- La3ZnIn2 (P4/mmm): DFT (r2SCAN) cell volume (Z = 1) 176.7 Å³
- Mo1 Sb1 (P6̄m2, No. 187): DFT (r2SCAN) volume of the conventional unit cell (2 atoms) 39.48 Å³, volume per atom 19.74 Å³
- Ba1 Bi1 Sr1 (P4/nmm, No. 129): PET-OMat-S (machine-learned potential) conventional cell volume 261.8 Å³, number of formula units Z 2
- Hg1 Te2 Zn1 (P6₃mc, No. 186): DFT-PBE unit cell volume (8 atoms) 262.9 Å³, volume per atom 32.86 Å³